DFT results

Formula, Space group, Method, Remark, Result
Ni5Si, "P-62m, hexagonal", r2SCAN, -, cell volume (Z = 1) 62.46 Å³
rock-salt NiO, -, PBEsol, doubtful, cell volume 68.80 Å³; number of atoms in the cell 8
AlTc3Th2, "P63/mmc, hexagonal", r2SCAN, -, cell volume 234.1 Å³; number of atoms in the cell 12
InBr, Fm-3m, optB86b-vdW, -, cell volume 284.0 Å³; number of formula units Z 4; volume per atom 35.50 Å³
Zn5La, "P6/mmm, hexagonal", r2SCAN, -, cell volume 106.9 Å³; number of formula units Z 1
AlAg2Pd2, "I4/mmm, tetragonal", r2SCAN, -, cell volume 155.1 Å³; number of atoms in the cell 10; volume per atom 15.51 Å³
NiBi3O6, "P-1, triclinic", r2SCAN+U+rVV10, -, cell volume (40 atoms) 588.4 Å³; volume per atom 14.71 Å³
Mg2BaPAs, "P4mm, tetragonal", PET-OMAD-S (machine-learned potential), -, cell volume 142.7 Å³; number of formula units Z 1; volume per atom 28.53 Å³
Pt2Nb3W3, "Pmm2, orthorhombic", PBEsol, -, cell volume 129.1 Å³; number of formula units Z 1
YNa3Br6, "C2/m, monoclinic", PBE, -, cell volume (20 atoms) 656.0 Å³
SrV2(AsO4)2F2, P1, r2SCAN+U, -, cell volume 198.8 Å³; number of formula units Z 1
1T-Ta2CS2, "P-3m1, trigonal", r2SCAN+rVV10, -, cell volume 80.10 Å³; number of atoms in the cell 5; volume per atom 16.02 Å³
LiNO2, "Imm2, orthorhombic", PBEsol, -, cell volume 81.02 Å³; number of atoms in the cell 8
YSiS3, R-3, r2SCAN, -, cell volume (hexagonal axes) 742.8 Å³; number of formula units Z 6
C14H10O10, "P-1, triclinic", r2SCAN+rVV10, -, cell volume 295.8 Å³; number of atoms in the cell 34
Heusler SnRh2Mn, -, HSE12, -, cell volume 244.6 Å³; number of formula units Z 4
KLaHf2O6, Pmm2, optB88-vdW, -, cell volume 140.1 Å³; number of atoms in the cell 10
Co2Ru3Ni, "Amm2, orthorhombic", r2SCAN, -, cell volume (12 atoms) 147.3 Å³; volume per atom 12.27 Å³
VNbTi2Si4, "Pmmm, orthorhombic", PET-OMat-S (machine-learned potential), -, cell volume (8 atoms) 116.9 Å³
InPtRhSc, "I-4m2, tetragonal", r2SCAN+SOC, -, cell volume (Z = 2) 134.4 Å³; volume per atom 16.80 Å³
WAs, "Pnma, orthorhombic", rev-vdW-DF2, -, cell volume 131.7 Å³; number of formula units Z 4
Ga2Sc3In2N7, "I4mm, tetragonal", MACE-MPA-0 (machine-learned potential), -, cell volume 324.0 Å³; number of atoms in the cell 28
Sn4Au3CuSr2, "P1, triclinic", r2SCAN, -, cell volume 247.1 Å³; number of formula units Z 1
AgAl4, I4/mmm, PET-OMAD-S (machine-learned potential), -, cell volume (10 atoms) 161.6 Å³
SnZnN2, "R3m, rhombohedral", PET-MAD-S 1.6 (machine-learned potential), -, cell volume (hexagonal axes) 162.7 Å³; number of formula units Z 3
Ag2RbKSe2, "P4mm, tetragonal", r2SCAN, -, cell volume 163.8 Å³; number of formula units Z 1; volume per atom 27.30 Å³
ZnIrCu2, "P4/mmm, tetragonal", HSE06, -, cell volume (Z = 1) 51.42 Å³
CoPtFe3Mn, "Pmm2, orthorhombic", r2SCAN, doubtful, cell volume (Z = 1) 77.44 Å³
Bi2NiLa, "P4/nmm, tetragonal", r2SCAN, -, cell volume (Z = 2) 210.7 Å³
AuSe2NbO7, Cmcm, vdW-DF-cx, -, cell volume (Z = 4) 605.6 Å³
In3PAs2, "I-4m2, tetragonal", MACE-MPA-0 (machine-learned potential), -, cell volume (Z = 2) 343.5 Å³
Y4SnS7, "P-3m1, trigonal", vdW-DF-cx, -, cell volume (Z = 1) 298.2 Å³